When ZrNiAl-type LaPdSn is calculated with DFT (r2SCAN), the density ρ is 8.38 g/cm³, the decomposition energy (negative if stable) is -45 meV atom⁻¹, the energy of cohesion is 4.75 eV atom⁻¹ and the density of states at the Fermi energy is 0.24 per eV per atom.